monoclinic La2C2Te (C2/m) by DFT-r2SCAN -> energy of formation -1.0 eV/atom
B3 AlAs, +1.5% [001] uniaxial strain by LAK -> computed band gap 2.1 eV; vs experiment: unstrained AlAs (F-43m): band gap = 2.16 eV (298 K)